First-principles data

* HfZr3Se8 (P1): LAK (remark: doubtful: it includes the strain energy of another functional's geometry) mixing enthalpy with respect to Pca21 ZrSe$_2$ and Pca21 HfSe$_2$ 0.078 meV per atom